Calculated properties

With r2SCAN+U, we obtain for UAg2Rb3Cl9 (space group #12) an electron m* (∥ b) of 3.1 m_0, an electron mass parallel to the c-axis of 7.3 m_0 and an electron effective mass perpendicular to the bc plane of 30 m_0.
With r2SCAN+rVV10, we obtain for C10H18 (space group #14) an electron m* (∥ b) of 1.6 m_0, an electron effective mass at 12° from the a axis of 1.8 m_0 and a m_e* at 12° from the ab-plane normal of 12 m_0.
Calculations on MnGdFrSe3 (space group #63) with r2SCAN+rVV10 yield an electron mass parallel to the c-axis of 2.0 m_0, an electron effective mass along the a axis of 2.8 m_0 and an electron m* (∥ b) of 28 m_0.
Calculations on La2OS2 (space group #36) with r2SCAN yield an electron effective mass along the a axis of 0.56 m_0, an electron mass parallel to the c-axis of 0.77 m_0 and an electron m* (∥ b) of 0.86 m_0.
With r2SCAN, we obtain for Mg2InOsO6 (space group R3) a m_n* parallel to the (001) plane of 1.9 m_0 and an electron mass parallel to the c-axis of 2.8 m_0.
Calculations on HgP2 (space group #33) with r2SCAN yield an electron mass parallel to the c-axis of 0.48 m_0, an electron m* (∥ b) of 0.48 m_0 and an electron effective mass along the a axis of 0.64 m_0.
With r2SCAN, we obtain for RaBPO5 (space group #154) a m_n* parallel to the (001) plane of 0.44 m_0 and an electron mass parallel to the c-axis of 0.45 m_0.
Calculations on UBa2Na3S6 (space group #12) with r2SCAN+rVV10 yield an electron m* (∥ b) of 6.2 m_0 and an electron effective mass along the a axis of 10 m_0.